Calculations on NaPrO2 (I41/amd) (at 300 K) with r2SCAN yield a lattice thermal conductivity along the a axis within a single 100 nm grain of 3.9 W/(m·K), a b-axis κ_ph within one 100 nm crystallite of 3.9 W/(m·K) and a lattice thermal conductivity along the c axis within a single 100 nm grain of 4.1 W/(m·K).
With r2SCAN, we obtain for CaZn2N2 (P-3m1) (at 600 K) a lattice thermal conductivity along the a axis within a single 100 nm grain of 3.6 W/(m·K), a b-axis κ_ph within one 100 nm crystallite of 3.6 W/(m·K) and a lattice thermal conductivity along the c axis within a single 100 nm grain of 3.1 W/(m·K).
With r2SCAN, we obtain for rhombohedral TlTi2(PO4)3 (R-3c) (at 300 K) a lattice thermal conductivity along the a axis within a single 100 nm grain of 1.7 W/(m·K) and a b-axis κ_ph within one 100 nm crystallite of 1.7 W/(m·K).
With r2SCAN, we obtain for orthorhombic Sr2CaF6 (Immm) (at 300 K) a lattice thermal conductivity along the a axis within a single 100 nm grain of 4.2 W/(m·K), a b-axis κ_ph within one 100 nm crystallite of 3.8 W/(m·K) and a lattice thermal conductivity along the c axis within a single 100 nm grain of 3.6 W/(m·K).
Calculations on PtTiO4 (I41md) (at 300 K) with r2SCAN yield a lattice thermal conductivity along the a axis within a single 100 nm grain of 8.4 W/(m·K), a b-axis κ_ph within one 100 nm crystallite of 8.4 W/(m·K) and a lattice thermal conductivity along the c axis within a single 100 nm grain of 8.9 W/(m·K).
With r2SCAN, we obtain for CdBeO2 (I-42d) (at 600 K) a lattice thermal conductivity along the a axis within a single 100 nm grain of 3.3 W/(m·K), a b-axis κ_ph within one 100 nm crystallite of 3.3 W/(m·K) and a lattice thermal conductivity along the c axis within a single 100 nm grain of 3.1 W/(m·K).
With r²SCAN+rVV10, we obtain for r-boron nitride (at 600 K) a lattice thermal conductivity along the a axis within a single 100 nm grain of 130 W/(m·K), a b-axis κ_ph within one 100 nm crystallite of 130 W/(m·K) and a lattice thermal conductivity along the c axis within a single 100 nm grain of 2.6 W/(m·K).
Calculations on monoclinic ScSbSe3 (P21/m) (at 300 K) with r²SCAN+rVV10 yield a lattice thermal conductivity along the a axis within a single 100 nm grain of 2.3 W/(m·K), a b-axis κ_ph within one 100 nm crystallite of 4.2 W/(m·K) and a lattice thermal conductivity along the c axis within a single 100 nm grain of 0.44 W/(m·K).
With r2SCAN, we obtain for BaCdP2O7 (P-1) (at 300 K) a lattice thermal conductivity along the a axis within a single 100 nm grain of 1.3 W/(m·K), a b-axis κ_ph within one 100 nm crystallite of 0.86 W/(m·K) and a lattice thermal conductivity along the c axis within a single 100 nm grain of 0.96 W/(m·K).
With r2SCAN, we obtain for SrMgGe (P4/nmm) (at 600 K) a lattice thermal conductivity along the a axis within a single 100 nm grain of 2.0 W/(m·K), a b-axis κ_ph within one 100 nm crystallite of 2.0 W/(m·K) and a lattice thermal conductivity along the c axis within a single 100 nm grain of 1.6 W/(m·K).
With r2SCAN, we obtain for monazite-(Nd) (neodymium(III) phosphate) (at 600 K) a lattice thermal conductivity along the a axis within a single 100 nm grain of 2.1 W/(m·K), a b-axis κ_ph within one 100 nm crystallite of 1.7 W/(m·K) and a lattice thermal conductivity along the c axis within a single 100 nm grain of 2.0 W/(m·K).
With r²SCAN+rVV10, we obtain for monoclinic Hg2OI (C2/c) (at 300 K) a lattice thermal conductivity along the a axis within a single 100 nm grain of 0.95 W/(m·K), a b-axis κ_ph within one 100 nm crystallite of 0.75 W/(m·K) and a lattice thermal conductivity along the c axis within a single 100 nm grain of 0.37 W/(m·K).